DFT results

At the r2SCAN level, La2Ir3PdGa4 (P-4m2) shows an interband ε_2 averaged over 800–2500 nm of 41.

According to r2SCAN, Hf3NiPd2GaAl2 (Amm2) has an interband ε_2 averaged over 800–2500 nm of 29.

At the r2SCAN level, Y2AgSi3 (Fmmm) shows an interband ε_2 averaged over 800–2500 nm of 24.

At the r2SCAN level, Pt2CuSn (P4/mmm) shows an interband ε_2 averaged over 800–2500 nm of 14.

At the r2SCAN level, BaMgAu5Si2 (P4/mmm) shows an interband ε_2 averaged over 800–2500 nm of 24.

At the r2SCAN level, TaRu2 (Cmmm) shows an interband ε_2 averaged over 800–2500 nm of 39.

At the r2SCAN level, Y2Rh3Zn (R-3m) shows an interband ε_2 averaged over 800–2500 nm of 41.

At the r2SCAN level, Rh5B4 (P63/mmc) shows an interband ε_2 averaged over 800–2500 nm of 20.

According to r2SCAN, Ca2IrGe2 (C2/m) has an interband ε_2 averaged over 800–2500 nm of 17.

According to r2SCAN, Ca3IrN3 (P63/m) has an interband ε_2 averaged over 800–2500 nm of 5.5.

At the r2SCAN level, C14 Laves phase KAu2 shows an interband ε_2 averaged over 800–2500 nm of 11.

According to r2SCAN, Pd3Au2Ga (Cmmm) has an interband ε_2 averaged over 800–2500 nm of 39.